1. Al4Ge3Mn4Si [I4mm, no. 107]: DFT (LDA) (remark: another spin order may be lower) magnetic moment 7.56 μB/formula unit
2. Mn7S3Te4 [Imm2]: hybrid DFT (HSE06) (remark: not the ground state) total magnetic moment per formula unit 35.0 μB
3. BeGeTi [P63/mmc, no. 194]: DFT (r2SCAN) magnetic moment per formula unit 0.00 μB
4. C6K2PdSb2 [P-3m1, no. 164]: r²SCAN+rVV10 total magnetic moment 0.00 μB per formula unit
5. AlS [R3m]: rev-vdW-DF2 total spin moment 0.00 μB per formula unit
6. D019 Fe3Ga [P63/mmc]: GAM total spin moment 7.23 μB/formula unit
7. wurtzite MgSe [P63mc]: DFT (r2SCAN) total spin moment 0.00 μB per formula unit
8. Co2FeNi2 [C2/m, no. 12]: DFT (PBEsol) (remark: another spin order may be lower) magnetic moment 7.07 μB per formula unit
9. ZrV2O6Cl2 [P-3m1]: DFT (r2SCAN) magnetic moment 0.00 μB/formula unit
10. K2MoTeF12 [P1]: r²SCAN+rVV10 magnetic moment per formula unit 0.00 μB
11. AgCl6Cs2Y [Fm-3m, no. 225]: r²SCAN+rVV10 net moment 0.00 μB per formula unit
12. Fe6GaSb3 [R3m]: DFT (r2SCAN) total spin moment per formula unit 14.96 μB